Simulation summary

When Ho₃Mg₃CuAu₂ (#189) is calculated with r²SCAN, the volume of the unit cell is 195.6 Å³ and the number of formula units Z is 1.
When CsK₂OI (#123) is calculated with r2SCAN+D4, the cell volume is 167.3 Å³, the number of atoms in the cell is 5 and the volume per atom is 33.46 Å³.
We ran PBE on Ni₄SnSi₃ (#146) and found that its volume of the conventional unit cell (hexagonal axes) is 311.3 Å³ and its number of formula units Z is 3.
When MgCd₃Hg₂Te₆ (#5) is calculated with PET-OMat-S (machine-learned potential), the cell volume V is 869.2 Å³, the number of formula units Z is 2 and the volume per atom is 36.22 Å³.
When BaYAgTe₃ (#63) is calculated with PET-OMAD-S (machine-learned potential), the unit cell volume is 746.2 Å³ and the number of atoms in the cell is 24.
When AlIn₂Ga₉N₁₂ (#157) is calculated with GFN1-xTB (tight binding), the conventional cell volume (Z = 1) is 324.4 Å³.
We ran r²SCAN on Y₂HfO₅ (#63) and found that its volume of the conventional unit cell (Z = 4) is 496.0 Å³.
We ran r2SCAN+D3(BJ) on Sb₄O₂S₂TeSe (#8) and found that its volume of the conventional unit cell (20 atoms) is 477.2 Å³.
When Si₃CGe₂ (#44) is calculated with SevenNet-l3i5 (machine-learned potential) (remark: doubtful: it relaxed to a cell whose proportions differ from the given one's by over 8%), the unit cell volume (Z = 2) is 208.8 Å³.
When BiCuTe₂ (#186) is calculated with r2SCAN+rVV10, the unit cell volume (8 atoms) is 232.7 Å³.
We ran PBEsol on Ta₂CO (#156) and found that its unit cell volume is 53.48 Å³, its number of formula units Z is 1 and its volume per atom is 13.37 Å³.
We ran MEAM (force field) on Mn₂Ni₂Co (#8) and found that its volume of the conventional unit cell is 115.2 Å³ and its number of formula units Z is 2.
When NaCdI₃ (#148) is calculated with MACE-MPA-0 (machine-learned potential), the cell volume (hexagonal axes) is 1136 Å³ and the number of formula units Z is 6.
We ran HSE06 on CoAl7 (P2/m) and found that its volume of the conventional unit cell (8 atoms) is 119.1 Å³ and its volume per atom is 14.89 Å³.
We ran SevenNet-0 (machine-learned potential) on ScTaO₄ (#12) and found that its unit-cell volume (Z = 4) is 336.9 Å³.
We ran PBEsol on FePt (#44) and found that its unit cell volume is 214.9 Å³ and its number of atoms in the cell is 16.